Simulation summary

[DFT-PBEsol] NbRh2Al (P4/mmm): cell volume (4 atoms) = 56.99 Å³
[PBE+D3(BJ)] Al4TeSe2S (P3): cell volume (24 atoms) = 605.0 Å³
[DFT-PBEsol] AuCuS (Cmcm): cell volume = 214.6 Å³, number of formula units Z = 4
[DFT (LDA)] karrooite (MgTi2O5) (No. 63): cell volume (Z = 4) = 351.9 Å³, volume per atom = 11.00 Å³
[rev-vdW-DF2] ScPdAg (No. 107): cell volume (6 atoms) = 106.2 Å³
[LAK] Ba2BN2Cl (R-3m): cell volume (hexagonal axes, Z = 3) = 445.6 Å³
[DFT-HSE06] Cs2CeCl6 (Fm-3m): cell volume (Z = 4) = 1290 Å³
[DFT-r2SCAN] InB3P4 (Cm): cell volume (16 atoms) = 234.9 Å³, volume per atom = 14.68 Å³
[SevenNet-l3i5 (machine-learned potential)] BaAu5 (No. 191): cell volume = 141.6 Å³, number of formula units Z = 1, volume per atom = 23.60 Å³
[r2SCAN+U] KCoSnO4 (No. 10): cell volume (7 atoms) = 98.70 Å³
[DFT-PBEsol] AlInGa2S4Se2 (No. 1): cell volume (10 atoms) = 233.1 Å³
[PBE+D3(BJ)] W3S4Se2 (No. 8): cell volume = 327.3 Å³, number of formula units Z = 2
[r2SCAN+rVV10] Na2AgPbCl6 (No. 146): cell volume (hexagonal axes, Z = 3) = 765.3 Å³, volume per atom = 25.51 Å³
[r2SCAN+rVV10] TlSe-type InGaSe2: cell volume = 404.5 Å³, number of formula units Z = 4
[PET-OMat-S (machine-learned potential)] TiIn (P4/mmm): cell volume (2 atoms) = 38.92 Å³, volume per atom = 19.46 Å³
[r2SCAN+rVV10] AlGeSe (No. 166): cell volume (hexagonal axes, Z = 6) = 435.8 Å³
[DFT-r2SCAN] NaPbSi (No. 194): cell volume (6 atoms) = 140.3 Å³
[r2SCAN+rVV10] CaCdO2 (No. 227): cell volume (Z = 16) = 844.8 Å³
[SevenNet-0 (machine-learned potential)] Ca2SnF8 (No. 12): cell volume (Z = 2) = 319.8 Å³, volume per atom = 14.53 Å³
[DFT-r2SCAN] LaPdAuSi2 (I-4m2): cell volume = 188.9 Å³, number of formula units Z = 2, volume per atom = 18.89 Å³
[DFT-HSE06] MgZn2Te3 (C2221): cell volume (Z = 4) = 733.5 Å³
[DFT-PBEsol] Ga5AlN3As3 (No. 8): cell volume (Z = 2) = 388.8 Å³
[mBEEF] SrSnS2 (No. 38): cell volume (Z = 2) = 204.4 Å³
[PET-MAD-S 1.6 (machine-learned potential)] La3Sb2Te (No. 194): cell volume = 423.0 Å³, number of atoms in the cell = 12